According to r²SCAN, orthorhombic RaLu2Se4 (#62) has a magnetic moment per formula unit of 0.00 μB. According to r²SCAN, orthorhombic Fe2Pd7 (#69) has a magnetic moment per formula unit of 9.13 μB.